tetragonal O$_{4}$PtZn$_{2}$ (P4$_{3}$22, #95) / r2SCAN meta-GGA / Fröhlich coupling constant α for electrons 1.61 / electron-polaron binding energy E$_{b}$ 86 meV / m*$_{pol}$ (electron) 1.5 m_0 / Fröhlich electron-phonon coupling parameter for holes 2.85 / binding energy of the hole polaron 156 meV / effective longitudinal optical phonon frequency 53 meV